Computed values

DFT-r2SCAN run on Eu₂O₁₁Te₄ in No. 15 finished: Eu-site μ_spin magnitude (incl. SOC) = 5.93 μB, net spin moment μ_S from a spin-orbit calculation = 11.95 μB per formula unit
DFT-r2SCAN run on IrLa₂Ni₃P₄ in No. 115 finished: Ir-site μ_spin magnitude (incl. SOC) = 0.34 μB, net spin moment μ_S from a spin-orbit calculation = 1.14 μB per formula unit
DFT-r2SCAN run on Li2PaZrS4 in P2/m finished: Pa-site μ_spin magnitude (incl. SOC) = 0.93 μB, Zr-site μ_spin magnitude (incl. SOC) = 0.38 μB